Computed values

With GGA-PBE, we obtain for Gd6Mg2Zn [P-62m] a ΔH_f of -0.06 eV/atom.

With GGA-PBE, we obtain for La3Al4B12 [P4/mmm] a ΔH_f of -0.45 eV/atom.

Calculations on Li2VO2N [C222_1] with r2SCAN+rVV10 yield a ΔH_f of -2.04 eV/atom.

With r2SCAN meta-GGA, we obtain for RbTi3Bi3Te [R-3m] a ΔH_f of -0.47 eV/atom.

With r2SCAN+rVV10, we obtain for CsAu3O2 [Cmcm] a ΔH_f of -0.41 eV/atom.

Calculations on Na2UF8 [I4/mmm] with r2SCAN meta-GGA yield a ΔH_f of -3.35 eV/atom.

Calculations on CoB9N9 [R3m] with r2SCAN meta-GGA yield a ΔH_f of -1.10 eV/atom.

With GGA-PBEsol, we obtain for InGaAsP3 [P3m1] a ΔH_f of -0.03 eV/atom.

Calculations on Li3B2Cl9 [P21] with r2SCAN+rVV10 yield a ΔH_f of -1.56 eV/atom.

With r2SCAN+rVV10, we obtain for Cs3Cu4Se4 [Pm] a ΔH_f of -0.69 eV/atom.

Calculations on ThCoH4 [P2_1/m] (spin-unpolarized) with r2SCAN meta-GGA yield a ΔH_f of -0.42 eV/atom.

With r2SCAN meta-GGA, we obtain for Mn3Fe3GeP2 [P-6] a ΔH_f of -0.43 eV/atom.

Calculations on cuprostibite (Cu2Sb) with GGA-PBE yield a ΔH_f of 0.01 eV/atom. Experiment gives it a formation enthalpy of -2.75 kcal/mol, or -0.0398 eV/atom.

Calculations on K2CuPdCl6 [P2_1] with r2SCAN+rVV10 yield a ΔH_f of -1.39 eV/atom.

Calculations on Pb2SnSSe2 [I4mm] with r2SCAN meta-GGA yield a ΔH_f of -0.58 eV/atom.

With r2SCAN+rVV10, we obtain for Cs6SbOBr [F-43m] a ΔH_f of -1.11 eV/atom.

With r2SCAN meta-GGA, we obtain for BaSrScTaO6 [F-43m] a ΔH_f of -3.51 eV/atom.

With r2SCAN+rVV10, we obtain for CsCuCdSb4 [I-4m2] a ΔH_f of -0.14 eV/atom.

With GGA-PBEsol, we obtain for HfCu [P4/nmm] a ΔH_f of -0.16 eV/atom.

With r2SCAN meta-GGA, we obtain for Na4Mg(SCN)6 [P-31c] a ΔH_f of -0.41 eV/atom.

Calculations on HfNbSiGe [Pmmm] with PET-OMat-S (machine-learned potential) yield a ΔH_f of -0.34 eV/atom.

Calculations on Cs4Cd3 [P6_3/m] with r2SCAN meta-GGA yield a ΔH_f of -0.04 eV/atom.

With r2SCAN meta-GGA, we obtain for SrSiO2(OH)2 [P4bm] a ΔH_f of -2.40 eV/atom.

Calculations on TiAl3-type TaNi3 with SevenNet-l3i5 (machine-learned potential) yield a ΔH_f of -0.38 eV/atom.

Calculations on CsInO2 [I-42d] with r2SCAN meta-GGA yield a ΔH_f of -1.67 eV/atom.

With r2SCAN+rVV10, we obtain for CaPdN [P4/mmm] a ΔH_f of -0.65 eV/atom.

With r2SCAN meta-GGA, we obtain for LiVB4 [P6/mmm] a ΔH_f of -0.50 eV/atom.

With r2SCAN meta-GGA, we obtain for YCo4P2 [P4_2/mnm] a ΔH_f of -0.69 eV/atom.

Calculations on NaBe2(BO3)F2 [P2_1] with r2SCAN meta-GGA yield a ΔH_f of -2.98 eV/atom.

Calculations on KBa2CuO2Cl3 [P4/mmm] with r2SCAN meta-GGA yield a ΔH_f of -2.28 eV/atom.

With r2SCAN meta-GGA, we obtain for Sr2Pb2CoO7 [P-42_1m] a ΔH_f of -1.67 eV/atom.

Calculations on Co3O3(PO4) [R3m] with r2SCAN+U yield a ΔH_f of -1.55 eV/atom.